DFT results

| formula | symmetry | case | theory | remark | result |
|---|---|---|---|---|---|
| V₂O₅ | No. 12 | Mo replacing vanadium | r²SCAN+rVV10 with HSE06 band edges | further charges may be stable | N_unpaired (q = +1) 0.00; N_unpaired (q = 0) 1 |
| V₂O₃(SeO₄)₂ | No. 15 | interstitial O | r²SCAN with HSE06 band edges | further charges may be stable | N_unpaired (q = +2) 2; N_unpaired (q = +1) 1; N_unpaired (q = 0) 2 |
| BaLa₂In₂O₇ | No. 136 | O monovacancy, site 8j at 0.31 0.31 0.29 | r²SCAN with HSE06 band edges | further charges may be stable | N_unpaired (q = +2) 0.00; N_unpaired (q = +1) 1; N_unpaired (q = 0) 0.00 |
| inverse spinel Mg₂SnO₄ | No. 74 | interstitial O | r²SCAN with HSE06 band edges | further charges may be stable | N_unpaired (q = +1) 1; N_unpaired (q = 0) 0.00; N_unpaired (q = -1) 1; N_unpaired (q = -2) 0.00 |
| PbUO4 | Pbcm | Pb vacancy | r²SCAN with HSE06 band edges | further charges may be stable | N_unpaired (q = +2) 2; N_unpaired (q = 0) 0.00; N_unpaired (q = -2) 0.00 |
| BaNb₂O₆ | No. 55 | Ti replacing Nb | r²SCAN with HSE06 band edges | - | N_unpaired (q = +2) 1; N_unpaired (q = +1) 0.00; N_unpaired (q = -1) 0.00 |
| Mg2SeS | R-3m | S vacancy | r²SCAN with HSE06 band edges | - | N_unpaired (q = +2) 0.00; N_unpaired (q = +1) 1; N_unpaired (q = 0) 0.00 |
| Cu3NbSe2S2 | Cmm2 | Nb on Cu's site, site 2a at 0 0 0 | r²SCAN with HSE06 band edges | - | N_unpaired (q = +2) 0.00; N_unpaired (q = +1) 1; N_unpaired (q = -1) 1 |